Computed values

Within PBEsol+DMFT, FeTi2Ga2 in P4/mbm is found to have a Sommerfeld coefficient γ of 19.495 mJ/(mol K²). Within PBEsol+DMFT, the (001) surface of Sc2TiMnSi2 in P-4m2 (7.0 Å film) is found to have a Sommerfeld coefficient γ of 37.080 mJ/(mol K²). Within PBEsol+DMFT, FeCoGa2 in C2/m is found to have a Sommerfeld coefficient γ of 13.832 mJ/(mol K²). Within PBEsol+DMFT, NbSiP in P4/nmm (+4.5% shear strain between [001] and [110]) is found to have a Sommerfeld coefficient γ of 1.167 mJ/(mol K²). Be5Fe in F-43m was studied in PBEsol+DMFT (remark: doubtful: differences from other cells or methods may come from unequal k-meshes, smearings or other settings), where its Sommerfeld coefficient γ equals 26.544 mJ/(mol K²). Within PBEsol+DMFT, MnCo in Pmma is found to have a Sommerfeld coefficient γ of 7.784 mJ/(mol K²). Within PBEsol+DMFT, a (110)-oriented TiWCr2N2 surface in P4mm (4.1 Å film) is found to have a Sommerfeld coefficient γ of 12.906 mJ/(mol K²). ordered RhAl0.5In0.5O4 in P-1 was studied in PBEsol+DMFT, where its Sommerfeld coefficient γ equals 12.924 mJ/(mol K²). Nb3W2 in R-3m was studied in PBEsol+DMFT, where its Sommerfeld coefficient γ equals 9.330 mJ/(mol K²). A (0001) film of Rh2In3 (about 11 Å thick, with Al for the outermost In) was studied in PBEsol+DMFT, where its Sommerfeld coefficient γ equals 5.940 mJ/(mol K²). Within PBEsol+DMFT, Ti3TaN in Pm-3m is found to have a Sommerfeld coefficient γ of 7.325 mJ/(mol K²). Within PBEsol+DMFT, TaWMo2Co12 in P-6m2 is found to have a Sommerfeld coefficient γ of 80.62 mJ/(mol K²). Within PBEsol+DMFT, the (110) surface of Co3Cu in P4/mmm (3.5 Å film) is found to have a Sommerfeld coefficient γ of 138.60 mJ/(mol K²). paramontroseite vanadium dioxide (VO2) (+2% biaxial strain in the (001) plane) was studied in PBEsol+DMFT, where its Sommerfeld coefficient γ equals 28.887 mJ/(mol K²). WMoRu6 in P-6m2 was studied in PBEsol+DMFT, where its Sommerfeld coefficient γ equals 22.944 mJ/(mol K²). Within PBEsol+DMFT, ZrNiAl-type LaPdSn is found to have a Sommerfeld coefficient γ of 2.241 mJ/(mol K²). TaMoCo4Al2 in P4/mmm (+1.5% biaxial strain in the (001) plane) was studied in PBEsol+DMFT, where its Sommerfeld coefficient γ equals 55.720 mJ/(mol K²). Nb2CSTe in P3m1 was studied in PBEsol+DMFT, where its Sommerfeld coefficient γ equals 2.860 mJ/(mol K²). Within PBEsol+DMFT, Ru5Ni2Si4 in P3m1 (on the lattice of Ru5Ni2Ge4) is found to have a Sommerfeld coefficient γ of 35.22 mJ/(mol K²). Within PBEsol+DMFT, cubic CaNbO3 is found to have a Sommerfeld coefficient γ of 3.955 mJ/(mol K²). Within PBEsol+DMFT, ZrTiIr in Imma (-1% biaxial strain in the (001) plane) is found to have a Sommerfeld coefficient γ of 6.186 mJ/(mol K²). Within PBEsol+DMFT, ruthenium monosilicide (RuSi) in Cmcm is found to have a Sommerfeld coefficient γ of 4.204 mJ/(mol K²). nickel disulfide (NiS2) in P-3m1 was studied in PBEsol+DMFT, where its Sommerfeld coefficient γ equals 3.213 mJ/(mol K²). Within PBEsol+DMFT, ordered Hf1.5Ti0.5V3Mo2 in Cm is found to have a Sommerfeld coefficient γ of 29.113 mJ/(mol K²).